Computed values

NaBaIr [R-3m] by r2SCAN meta-GGA -> nearest neighbours (Ir–Ir) 2.52 Å, nearest neighbours (Ba–Ir) 3.30 Å, nearest neighbours (Na–Na) 3.77 Å
K3InSb2 [Ibam] by r2SCAN+rVV10 -> nearest neighbours (In–Sb) 2.91 Å, nearest neighbours (K–Sb) 3.47 Å
Sr6Au2O [P21/c] by r2SCAN meta-GGA -> nearest neighbours (Sr–O) 2.56 Å, nearest neighbours (Sr–Au) 3.13 Å
KAgBr3 [R-3c] by r2SCAN+rVV10 -> nearest neighbours (Ag–Br) 2.67 Å, nearest neighbours (K–Br) 3.35 Å
Zr2Au3Zn3 [R3m] by r2SCAN meta-GGA -> nearest neighbours (Au–Zn) 2.75 Å, nearest neighbours (Zr–Au) 2.76 Å, nearest neighbours (Zn–Zn) 2.81 Å
Cs2RbK2CuSb2 [R-3m] by r2SCAN+rVV10 -> nearest neighbours (Cu–Sb) 2.50 Å, nearest neighbours (K–Sb) 3.53 Å, nearest neighbours (Cs–Cu) 3.61 Å, nearest neighbours (Rb–K) 3.79 Å
BaMnO(BO3) [Pnma] by r2SCAN+U -> nearest neighbours (B–O) 1.37 Å, nearest neighbours (Mn–O) 1.87 Å, nearest neighbours (Ba–O) 2.55 Å
Li2SrGeSe4 [I-42m] by r2SCAN meta-GGA -> nearest neighbours (Ge–Se) 2.36 Å, nearest neighbours (Li–Se) 2.59 Å, nearest neighbours (Sr–Se) 3.25 Å
BaB4O7 [Pnma] by r2SCAN meta-GGA -> nearest neighbours (B–O) 1.41 Å, nearest neighbours (Ba–O) 2.70 Å
Mg2Pd4AuSb [R-3m] by r2SCAN meta-GGA -> nearest neighbours (Pd–Sb) 2.68 Å, nearest neighbours (Mg–Pd) 2.70 Å, nearest neighbours (Pd–Au) 2.81 Å
LaInTe2 [Amm2] by r2SCAN+rVV10 -> nearest neighbours (In–Te) 2.85 Å, nearest neighbours (La–Te) 3.31 Å
CaBi4 [C2/c] by r2SCAN+rVV10 -> nearest neighbours (Bi–Bi) 3.07 Å, nearest neighbours (Ca–Bi) 3.35 Å
Pb2Pd(SeO3)2Cl2 [P2_1/c] by r2SCAN meta-GGA -> nearest neighbours (Se–O) 1.70 Å, nearest neighbours (Pd–O) 2.00 Å, nearest neighbours (Pd–Cl) 2.31 Å, nearest neighbours (Pb–O) 2.40 Å
Rb3Bi2ScS6 [C2/m] by r2SCAN+rVV10 -> nearest neighbours (Sc–S) 2.64 Å, nearest neighbours (Bi–S) 2.83 Å, nearest neighbours (Rb–S) 3.24 Å
NaCa2PuF8 [I4/mmm] by r2SCAN meta-GGA -> nearest neighbours (Ca–F) 2.36 Å, nearest neighbours (Pu–F) 2.38 Å, nearest neighbours (Na–F) 2.43 Å
Eu2(CN2)F2 [P-3m1] by r2SCAN meta-GGA -> nearest neighbours (C–N) 1.23 Å, nearest neighbours (Eu–F) 2.49 Å